DFT results

| Formula | Symmetry | Case | Functional | Remark | Result |
|---|---|---|---|---|---|
| InAgAuSn | #131 | - | HSE06 | - | energy of formation 0.01 eV per atom |
| La6PtAu5 | Immm | - | r²SCAN | - | electrons per atom (filled shells, La 5d) 2.2; band centre from the Fermi level (filled shells, La 5d) -2.46 eV; electrons per atom (filled shells, La 4f) 0.2; band centre from the Fermi level (filled shells, La 4f) -2.15 eV; electrons per atom (filled shells, Pt 5d) 8.9; band centre from the Fermi level (filled shells, Pt 5d) -3.32 eV |
| amorphous In49Sn39Si12 oxide | - | - | r2SCAN+rVV10 | a learned potential made the glass | density 6.24 g/cm³ |
| GeSi$_{2}$S$_{6}$ | #15 | - | r²SCAN | - | isochoric specific heat at 298 K 0.585 J/(g K) |
| ZnSi$_{3}$P$_{2}$ | #119 | - | HSE06 | - | net moment 0.00 μB per atom |
| Ag$_{3}$Te$_{2}$ | #72 | - | r²SCAN | - | field gradient Vzz (Te) -15.0 ×10²¹ V/m²; field gradient's asymmetry (Te) 0.25 |
| CuCrZrS4 | Cm | - | r²SCAN | - | mean on site force constant (Cu) 72 N/m; mean on site force constant (Cr) 155 N/m; mean on site force constant (Zr) 159 N/m; mean on site force constant (S) 139 N/m |
| IrAmNaH$_{6}$ | #216 | - | r²SCAN | - | energy of formation -0.57 eV per atom |
| ZnBe$_{3}$Se$_{4}$ | #215 | P = 5 GPa | HSE06 | - | lowest optical phonon at the zone centre (negative if imaginary) 103.9 cm⁻¹ |
| CuPbLi$_{2}$F$_{8}$ | #65 | - | r2SCAN+U | - | sizes of spin moments (with spin-orbit coupling, Cu) 0.80 μB |
| Zn$_{6}$AuRhBa$_{2}$ | #225 | - | r²SCAN | - | permittivity at 633 nm (ε1) 12; permittivity at 633 nm (ε2) 14 |
| TcAl$_{6}$InAg$_{8}$F$_{32}$ | #2 | - | r²SCAN | - | density 5.20 g/cm³; energy above competing phases 63 meV/atom; cohesive energy 4.42 eV/atom |
| I-42d AgAlTe2(110) on P63/mmc SrAgP(10-14), fit 2 | - | - | r2SCAN+rVV10 | - | work of separation 1.18 J/m²; shortest distance across 2.31 Å; interface dipole 1.63 eV |
| Mg2Al2S5 | P-3m1 | Al on S's site, site 2d at 1/3 2/3 0.39 | DD-RSH-CAM | further charges may be stable | transition level above valence band (+1/-1) 2.29 eV; transition level below conduction band (+1/-1) 1.37 eV; transition level above valence band (-1/-3) 2.94 eV; transition level below conduction band (-1/-3) 0.73 eV |
| film of Lu$_{5}$Si$_{3}$ on Si(100), with interfacial Ag | - | - | r²SCAN | - | interface energy 0.90 J/m² |
| Zn$_{4}$HgTe$_{5}$ | #119 | +1.2% shear deformation between [100] and [001] | r²SCAN | without LO-TO splitting | top optical phonon 194 cm⁻¹ |
| ZnMg$_{2}$O$_{3}$ | #9 | - | r²SCAN | - | lowest optical phonon at the zone centre (negative if imaginary) 119.0 cm⁻¹; mean electronic relative permittivity 3.213; long-wavelength refractive index (mean over directions) 1.793 |
| GaCoMnTi | #47 | - | r2SCAN+SOC | - | orbital moments (spins along c, Co) 0.064 μB; orbital moments (spins along a, Co) 0.050 μB |
| Fe$_{2}$YSiC | #63 | - | r²SCAN | - | mean Bader charge (Y) 1.81 e; mean Bader charge (Fe) 0.15 e; mean Bader charge (Si) -0.59 e; mean Bader charge (C) -1.51 e |
| Y5LiIn4 | P4/mmm | +2.4% uniaxial strain along [100] | r²SCAN | - | density of states within about 0.2 eV of the Fermi level 0.694 states/eV per atom; energy relative to the unstrained cell -0.223 meV/atom; uniaxial stress, positive in tension 0.079 GPa |
| SnGa$_{2}$MgN$_{4}$ | #121 | - | r2SCAN shifted to the HSE06 gap | - | theoretical onset above band gap 0.02 eV; onset of direct absorption at 10 per μm 3.34 eV; direct absorption at 589 nm 0.00 per μm; efficiency of an ideal solar cell 0.5 μm thick by direct absorption 13.7 % |
| Bi$_{2}$Sc$_{3}$Te | #12 | - | r2SCAN+rVV10 | - | resistivity times mean free path along worst axis 26.9 ×10⁻¹⁶ Ω m² |
| PaIn$_{2}$Br$_{6}$ | #14 | - | r2SCAN+rVV10 | - | mean Bader charge (In) 0.76 e; mean Bader charge (Pa) 2.30 e; mean Bader charge (Br) -0.64 e |
| HgZnBa$_{2}$O$_{4}$ | #11 | superlattice with 2/2 periodicity | r²SCAN | - | density 5.444 g/cm³; mean distance to the nearest neighbour 2.070 Å; lattice constant a 7.858 Å; lattice constant b 4.114 Å; lattice constant c 11.43 Å; β of the conventional cell 93.26 ° |
| CaMgBr4 | P2/m | - | r2SCAN+SOC | - | valence spin splitting 0.00 meV; valence spin splitting coefficient α 0.00 eV Å; conduction spin splitting 0.00 meV; conduction spin splitting coefficient α 0.00 eV Å |
| C$_{33}$H$_{24}$N$_{4}$ | #1 | - | r2SCAN+rVV10 | - | theoretical band gap 2.13 eV |
| AuSbAs | #198 | - | r²SCAN | - | bulk modulus 90 GPa |
| vanadium diantimonide (VSb$_{2}$) | #140 | -3% biaxial strain in (110), no Poisson relaxation | GGA-PBEsol | - | density of states within about 0.2 eV of the Fermi level 0.751 states/eV per atom; energy relative to the unstrained cell 32.86 meV/atom; mean in-plane stress, positive in tension -9.829 GPa |
| BaMgAg2Ga | Imm2 | - | HSE06 | doubtful: it relaxed to a cell whose proportions differ from the given one's by over 8% | density of states within about 0.2 eV of the Fermi level 0.492 states/eV per atom |
| LiN$_{2}$H$_{6}$Br | #15 | - | r2SCAN+rVV10 | - | electron mass (at 5° from the normal to the bc plane) 0.42 m_e; electron mass (at 5° from c) 0.48 m_e; electron mass (along b) 0.53 m_e |
| AlYTeO$_{6}$ | #163 | temperature: 300 | Boltzmann equation in the hybrid HSE06 | - | mean lattice thermal conductivity at 300 K by the Boltzmann equation in HSE06 11.69 W/(m K); lattice thermal conductivity in its worst direction at 300 K by the Boltzmann equation in HSE06 9.67 W/(m K); ratio of the best direction's lattice thermal conductivity to the worst's at 300 K by the Boltzmann equation in HSE06 1.31; mean width of the phonons, as a share of their frequency, at 300 K by the Boltzmann equation in HSE06 0.90 %; share of the lattice thermal conductivity that is tunnelling between modes at 300 K by the Boltzmann equation in HSE06 2.66 % |
| Pd$_{2}$NiCo | #123 | - | r²SCAN | - | unscreened plasma energy of free electrons 6.67 eV; least unscreened plasma energy over polarisations 6.32 eV; plasmonic quality −ε1/ε2 at 633 nm 0.74; sunlight absorbed by an opaque piece 28 %; daylight through a 10 nm film 21 %; width of hyperbolic range 0.00 eV |